{"formula": "Heusler Ru₂TiSn", "xc": "r2SCAN+rVV10", "volume of the conventional unit cell [Å³]": 242.4, "number of atoms in the cell": 16}